{"compound": "CsRbH2I4", "space_group": "I422", "method": "MS2", "theoretical energy gap [eV]": 4.09}